Simulation summary

rhombohedral HfZr3N4 (No. 166), (0001) slab, outermost layer a half-occupied layer of Hf, subsurface N by DFT-r2SCAN -> vertical relaxation of surface hafnium (negative towards the centre of the slab) -0.23 Å